Compound & Space group & Theory & Result \\
\hline
GaInO$_3$ & R$\bar{3}$ & SevenNet-l3i5 (machine-learned potential) & unit cell volume (hexagonal axes, 30 atoms) 348.2 Å³ \\
CuPt2GaO6 & C2/m & r2SCAN+U & unit cell volume 275.2 Å³; number of atoms in the cell 20 \\
Ca2Mg2SeS3 & Amm2 & SevenNet-0+D3(BJ) (machine-learned potential) & volume of the unit cell (16 atoms) 356.1 Å³; volume per atom 22.26 Å³ \\
Nb$_2$Ta$_3$As$_4$ & Cm & DFT (r2SCAN) & unit-cell volume 336.2 Å³; number of formula units Z 2; volume per atom 18.68 Å³ \\